Calculated properties

According to r²SCAN, TiNbZn₄ (space group No. 216) (-4.5% biaxial strain in the (001) plane, other dimensions held) has an average nearest-neighbor distance ⟨dNN⟩ of 2.522 Å, a distance from niobium to the closest atom in its first coordination shell of 2.814 Å and a maximum first-shell Nb–neighbour separation r_max of 2.970 Å.
According to r²SCAN+rVV10 with HSE06 band edges, a tetragonal AlGaAs₂(112) [zincblende (110)]/tetragonal Si₃Ge(112) [diamond structure (110)] heterostructure (remark: not checked against measurements) has a valence-band offset (film minus the substrate) of -0.42 eV and a conduction-band offset (film minus the substrate) of 0.51 eV.
At the r²SCAN level, Mn₂VSe₄ (space group No. 12) shows a relative change in magnetic moment per unit volumetric strain, (dM/M)/(dV/V) of 0.26 and a bulk modulus of elasticity of 67.7 GPa.
At the r²SCAN level, LiScS2 (space group R-3m) shows an upper limit of the phonon spectrum of 404 cm⁻¹, a maximum longitudinal phonon frequency at the Gamma point of 404 cm⁻¹, an average phonon frequency of 226 cm⁻¹, a Debye temperature from the mean lattice vibrational frequency of 433 K, a maximum phonon gap of 0 cm⁻¹ and an E_ZPE of 42.0 meV atom⁻¹.
According to r²SCAN+rVV10, C₁₅H₁₃BrO₃S (space group No. 4) has an electron effective mass of 5.70 m₀.
At the r²SCAN level, Ti₅MnSb₂ (space group No. 140) shows a shear modulus G of 63.5 GPa, a modulus of elasticity of 160 GPa, a Poisson ratio (ν) of 0.26, a mass density of 6.31 g/cm^3, a bulk modulus of elasticity of 112 GPa and an A^U of 0.35.
At the DD-RSH-CAM level, F incorporated on the Se sublattice (F(Se)) in γ-GaSe (site 3a at 0 0 0.29) shows a transition level ε(+/0) measured from the VBM of 0.99 eV, a transition level ε(+/0) measured down from the CBM of 1.16 eV, a transition level ε(0/−) measured from the VBM of 1.15 eV and a transition level ε(0/−) measured down from the CBM of 1.00 eV.
According to r²SCAN, CoAlSi (space group No. 11) has a mean atomic volume of 13 A^3/atom.
According to r²SCAN, TiNbP (space group Pnma) has a Fermi-level density of states of 0.46 per eV per atom.
At the r²SCAN+D3(BJ) level, Sb₂S₂Te (space group No. 12) shows a calculated bandgap energy of 0.9 eV.
According to r²SCAN, a randomly mixed alloy of Cr₃Ge₀.₂₅Ir₀.₇₅ (space group No. 223) has a ΔEf of 0.0 eV per atom.
According to r²SCAN+rVV10, Zn₃BeTe₄ (space group No. 121) has a K/μ of 1.90, a longitudinal elastic wave velocity (vl) of 4.07 km s⁻¹, a transverse elastic wave velocity vt of 2.26 km s⁻¹, a mean sound velocity vm of 2.52 km s⁻¹, a ΘD of 252 K and a minimum lattice contribution to the thermal conductivity of 0.54 W m-1 K-1.
According to r²SCAN+rVV10, P-3m1 Co2AlSi2(0001) on Pnma Pt3Ge2(100) has a work of separation (WoS) of 3.42 J m⁻², a shortest interatomic distance across the interface of 2.35 Å and a contact potential Vc of 0.04 eV.
According to r²SCAN, La₄Pa₃ZrN₈ (space group No. 166) has a DOS at EF with SOC of 0.40 per eV per atom.
According to r²SCAN, the (213) facet of Zr₆C₂O (space group No. 58) has a surface energy of 2.0 J m⁻².
At the r²SCAN with HSE06 band edges level, Mg incorporated on the Er sublattice (Mg(Er)) in KErO₂ (space group No. 166) (in the growth that favours it most) shows a formation energy (EF = Eg/2) of -0.24 eV.
According to SevenNet-0 (machine-learned potential), Mg₂CuF₈ (space group No. 12) has a B0 of 53 GPa.
At the r²SCAN level, Zr₄CoSn (space group No. 124) shows an EFG tensor eigenvalue Vzz for Zr of 6.84 ×10²¹ V/m², a Zr quadrupolar asymmetry parameter ηQ of 0.33, a magnitude of e²qQ/h at the Zr site of 29.1 MHz, a highest ν_NQR(Zr) of 8.56 MHz, an EFG tensor eigenvalue Vzz for Co of 0.75 ×10²¹ V/m² and a Co quadrupolar asymmetry parameter ηQ of 0.00.
According to r²SCAN+rVV10, ordered Rb₀.₅K₀.₅PbBi (space group No. 44) has a magnitude of e²qQ/h at the Bi site of 566 MHz and a highest ν_NQR(Bi) of 92.6 MHz.
According to r²SCAN, the (510) facet of monoclinic FeGe has a workfunction of 4.4 eV.
At the HSE06 level, C12H14CuO7P2 (space group C2/c) shows a calculated bandgap energy of 3.8 eV.
At the r²SCAN+rVV10 level, Na₂LiSbCl₆ (space group No. 146) shows an electron effective mass of 2.30 m₀.
At the r²SCAN with spin–orbit coupling level, negative charge carriers (e⁻) in InF₃ (space group No. 221) shows a S at carrier concentration 1e+18 cm⁻³ and T = 300 K of -387 uV/K, a S at carrier concentration 1e+19 cm⁻³ and T = 300 K of -197 uV/K and a S at carrier concentration 1e+20 cm⁻³ and T = 300 K of -60 uV/K.
At the r²SCAN+rVV10 with HSE06 band edges level, C on P's site in SrPTe3 (space group P21/c) shows a photoluminescence linewidth at room temperature for recombination of a conduction-band electron with the defect in charge state 0 of 0.23 eV.
At the DD-RSH-CAM level, an O vacancy defect (v(O)) in Sm₂Ti₂O₅S₂ (space group No. 139) (site 8g at 0 0.5 0.1) (remark: further charges may be stable; 4f levels left out) shows a transition level ε(2+/+) measured from the VBM of 1.69 eV, a transition level ε(2+/+) measured down from the CBM of 1.01 eV, a transition level ε(+/0) measured from the VBM of 2.21 eV and a transition level ε(+/0) measured down from the CBM of 0.49 eV.
At the r²SCAN level, LaY₂Ir₇Cu₂ (space group No. 166) shows a bandwidth of hyperbolic dispersion of 0.00 eV and an average interband contribution to Im(ε) in the 800–2500 nm range of 59.
According to phonons at Γ and the response to a field (r²SCAN+rVV10), chalcopyrite ZnSiSb₂ (temperature: 600, bands: hse06, carriers: holes, doping: 19) has an ε_static as supplied to AMSET of 14.9 and an effective polar optical phonon energy of 27 meV.
At the rMS-RPBEl level, ZnAuSb (space group No. 186) (-1.5% biaxial strain in the (0001) plane) shows a near-Fermi-level density of states (DOS, window half-width ≈ 0.2 eV) of 0.397 states/eV per atom.
According to HSE06 with spin–orbit coupling, free holes in In₂Sn₃S₇ (space group No. 11) has a S at carrier concentration 1e+18 cm⁻³ and T = 600 K of 577 uV/K, a S at carrier concentration 1e+19 cm⁻³ and T = 600 K of 379 uV/K, a S at carrier concentration 1e+20 cm⁻³ and T = 600 K of 187 uV/K and a S at carrier concentration 1e+21 cm⁻³ and T = 600 K of 55 uV/K.
According to HSE06, CuPS₃ (space group No. 136) (at 2 GPa) has a mean atomic volume of 20 A^3/atom.
At the r²SCAN level, Fe₅Rh₆Zn (space group No. 71) shows an iron 3d density of states at the Fermi energy per eV per iron atom of 0.94, a rhodium 4d density of states at the Fermi energy per eV per rhodium atom of 0.19 and a zinc 3d density of states at the Fermi energy per eV per zinc atom of 0.006.
At the HSE06 level, a random alloy of Pb0.733Rh0.267Se (space group Fm-3m) (remark: The cell didn't keep the structure that is given, since its atoms moved up to 1.4 Å from their sites and it was strained by 7%, so its values are those of a distorted form) shows a calculated bandgap energy of 0.6 eV.